Within DFT (r2SCAN), KRuP2O8 (space group P-1, #2) is found to have a largest sphere-integrated spin magnetic moment of 1.46 μB.
Within DFT (r2SCAN), Mn3Ni12Ga (space group P4/mmm) is found to have a Mn 3d partial density of states at the Fermi level per eV per Mn atom of 0.16, a Ni 3d partial density of states at the Fermi level per eV per Ni atom of 0.43, a Ga 4s partial density of states at the Fermi level per eV per Ga atom of 0.046 and a Ga 4p partial density of states at the Fermi level per eV per Ga atom of 0.18.
Within r²SCAN + spin-orbit coupling, beryllium cadmium tin phosphide (BeCdSn2P4) (space group I-4, #82) is found to have a thermopower S (undoped, T = 600 K) of -209 μV K⁻¹ and a thermopower S (undoped, T = 900 K) of -89 μV K⁻¹.
intermetallic HfAu2 (space group I4/mmm, #139) (at 9 GPa) was studied in DFT (r2SCAN), where its unit-cell edge length a equals 3.487 Å, its length of lattice vector c equals 8.604 Å, its theoretical density equals 18.18 g/cm³, its average nearest-neighbor distance equals 2.849 Å, its minimum first-shell distance around Hf equals 2.855 Å and its maximum first-shell bond length around hafnium equals 2.862 Å. As measured, HfAu2 (MoSi2 type, I4/mmm) at ambient pressure has a = 3.527, c = 8.663 Å.
Within DFT (r2SCAN), Ir5Sc2GeB2 (space group P4/mbm, #127) is found to have an Im ε_inter at ħω = 0.5 eV of 27, an Im ε_inter at ħω = 0.75 eV of 22, an Im ε_inter at ħω = 1 eV of 21, an Im ε_inter at ħω = 1.25 eV of 15, an Im ε_inter at ħω = 1.5 eV of 18 and an Im ε_inter at ħω = 2 eV of 17.
S (space group P3221) was studied in AFQMC, where its atomisation energy per atom equals 2.961 eV per atom. As measured, S (Fddd) has a cohesive energy of 2.871 eV per atom (atomization enthalpy at 298 K).
Rb2AgTaO4 (space group P4/mmm) was studied in DFT (r2SCAN), where its ΔH_f equals -2.11 eV per atom.
Within r²SCAN+SOC, the (11-20) intermetallic Au2SnBi surface (space group P-6m2, #187) (4.5-Å-thick slab) is found to have a density of states N(E) averaged over approximately E_F ± 0.2 eV of 0.355 states/eV per atom.
copper zinc aluminum telluride (CuZn2AlTe4) (space group I-42m, #121) was studied in hybrid DFT (HSE06), where its calculated direct gap E_g^dir equals 2.26 eV.
Within r²SCAN + spin-orbit coupling, intermetallic TiFeRhAl (space group F-43m, #216) (remark: The undoped crystal's own electrons and holes change the coefficient by 10 μV/K or more up to 10¹⁹ per cm³ at 600 K and up to 10²⁰ at 900 K, and the second set's often at heavier doping and lower temperature too. Those values hang on the gap, and on giving electrons and holes the same relaxation time. HSE06 gives these bands a gap of 1.28 eV) is found to have a σ/τ at zero doping and T = 300 K of 0.0069 ×10¹⁸ per Ω m s, a σ/τ at zero doping and T = 600 K of 0.63 ×10¹⁸ per Ω m s and a σ/τ at zero doping and T = 900 K of 3.3 ×10¹⁸ per Ω m s.
Within OFR2, intermetallic Cd2Y3 (space group P4/mmm, #123) (at 6 GPa) is found to have a density of states N(E) averaged over approximately E_F ± 0.2 eV of 1.167 states/eV per atom.
A Zr_{Ca} center (next to 8 In, 3 Pt and 2 Sn) in intermetallic Ca2Pt2In3Sn (space group Cm, #8) (site fraction 1/8) was studied in DFT (PBEsol), where its density of states N(E) averaged over approximately E_F ± 0.4 eV equals 0.376 states/eV per atom.